Simulation summary

We ran DFT-r2SCAN on monoclinic La3AuO6 (space group P2/m) and found that its cell volume is 155.4 Å³, its number of formula units Z is 1 and its volume per atom is 15.54 Å³. When monoclinic Al2SiO5 (space group Cc) is calculated with DFT-r2SCAN, the volume of the unit cell (Z = 4) is 270.4 Å³. We ran PBEsol+U on trigonal MgNdNi2P2 (space group P-3m1) and found that its conventional cell volume is 90.85 Å³ and its number of atoms in the cell is 6. When triclinic Cs2TlTiCl6 (space group P-1) is calculated with r2SCAN+U+rVV10, the volume of the unit cell (10 atoms) is 316.7 Å³. When orthorhombic RhBi4 (space group Fddd) is calculated with r2SCAN+rVV10, the conventional cell volume is 3725 Å³ and the number of atoms in the cell is 120. We ran DFT (LDA) on tetragonal HfZrS4 (space group P-4m2) and found that its unit cell volume is 116.7 Å³, its number of formula units Z is 1 and its volume per atom is 19.45 Å³. We ran r2SCAN+D3(BJ) on trigonal NbTiPtSe6 (space group P3m1) and found that its unit cell volume (9 atoms) is 198.2 Å³. When CdI2-type titanium dichloride is calculated with BEEF-vdW, the conventional cell volume is 71.04 Å³ and the number of formula units Z is 1. When TaMoSi2C4 (space group P3m1) is calculated with SevenNet-0 (machine-learned potential), the volume of the unit cell is 95.84 Å³ and the number of atoms in the cell is 8. When orthorhombic SrVF4 (space group Cmc21) is calculated with r2SCAN+U, the cell volume (Z = 4) is 343.0 Å³. We ran r2SCAN+rVV10 on trigonal CuMgMnPtSe4 (space group P3m1) and found that its volume of the conventional unit cell is 1532 Å³, its number of formula units Z is 10 and its volume per atom is 19.15 Å³. When triclinic KSrCeBiO6 (space group P-1) is calculated with DFT-r2SCAN, the cell volume (20 atoms) is 307.6 Å³. When orthorhombic Ni3Au3Pd2 (space group C222) is calculated with DFT-HSE06, the volume of the conventional unit cell (Z = 2) is 240.5 Å³ and the volume per atom is 15.03 Å³. When tetragonal Zr3Fe2Cu (space group P4/mmm) is calculated with SevenNet-l3i5 (machine-learned potential), the conventional cell volume (Z = 1) is 100.6 Å³. We ran DFT-PBE on cubic K4PdSn4 (space group F-43m) and found that its volume of the unit cell is 1210 Å³ and its number of atoms in the cell is 36. When trigonal Li2H6PtO6 (space group P-3) is calculated with DFT (LDA), the unit cell volume is 99.20 Å³, the number of formula units Z is 1 and the volume per atom is 6.614 Å³. When rhombohedral Ra2LaSbO6 (space group R-3) is calculated with DFT-r2SCAN (remark: doubtful), the unit cell volume (hexagonal axes) is 500.5 Å³ and the number of formula units Z is 3. When delafossite YCuO2 (space group R-3m) is calculated with DFT-HSE06, the cell volume (hexagonal axes, Z = 3) is 183.9 Å³. When trigonal InTlNSb (space group P3m1) is calculated with PBE+D3(BJ), the unit cell volume (4 atoms) is 95.50 Å³. We ran PET-OMat-S (machine-learned potential) on cubic W2CoGa (space group Fm-3m) and found that its volume of the unit cell (Z = 4) is 229.0 Å³. When La2Zn2Sn (space group Immm) is calculated with DFT-HSE06, the unit-cell volume is 259.8 Å³ and the number of formula units Z is 2. We ran DFT-r2SCAN on hexagonal La3Nd2Ge3 (space group P63/mcm) and found that its volume of the unit cell (16 atoms) is 476.6 Å³. When Rb3CuO2 (space group R-3c) is calculated with DFT-PBE, the volume of the unit cell (hexagonal axes, 36 atoms) is 882.8 Å³ and the volume per atom is 24.52 Å³. We ran DFT-r2SCAN on orthorhombic Cs2NiO4 (space group Pnma) and found that its volume of the unit cell is 580.7 Å³, its number of atoms in the cell is 28 and its volume per atom is 20.74 Å³. We ran DFT-r2SCAN on Ta2V3Ni (space group R-3m) and found that its volume of the conventional unit cell (hexagonal axes, 18 atoms) is 258.3 Å³. We ran PET-MAD-S 1.6 (machine-learned potential) on tetragonal MgLa2 (space group I4/mmm) and found that its cell volume V is 196.4 Å³ and its number of atoms in the cell is 6. We ran r2SCAN+rVV10 on trigonal RhRuBr6 (space group P-31m) and found that its conventional cell volume is 215.3 Å³ and its number of atoms in the cell is 8. We ran rev-vdW-DF2 on monoclinic HfVTe4 (space group P2/m) and found that its unit cell volume (Z = 1) is 164.2 Å³ and its volume per atom is 27.37 Å³. When tetragonal Zr3In2Al (space group P4/mmm) is calculated with AM05, the conventional cell volume (Z = 1) is 122.1 Å³. We ran MACE-MPA-0+D3(BJ) (machine-learned potential) on ordered Hf0.5Zr0.5O2 (space group I-4m2) and found that its cell volume V is 173.1 Å³, its number of atoms in the cell is 12 and its volume per atom is 14.43 Å³. We ran DFT-HSE06 on tetragonal SrRhNiGa2 (space group I-4m2) and found that its cell volume V is 188.2 Å³ and its number of formula units Z is 2. We ran DFT-r2SCAN on orthorhombic Ti16CoC8As7 (space group Amm2) and found that its volume of the conventional unit cell is 846.7 Å³, its number of atoms in the cell is 64 and its volume per atom is 13.23 Å³.